First-principles data

Pb2AlUS6 in P21/c; DFT (r2SCAN); magnetic moment per atom 0.00 μB per atom